Calculated properties

[r2SCAN] ordered AuBSe₁.₅S₀.₅ (space group No. 5): EFG tensor eigenvalue V_zz for B = -0.133 ×10²¹ V/m², EFG asymmetry (B) = 0.80, absolute value of the nuclear quadrupole coupling constant of boron = 0.131 MHz, highest B NQR frequency = 0.072 MHz, EFG tensor eigenvalue V_zz for S = -13.3 ×10²¹ V/m², EFG asymmetry (S) = 0.36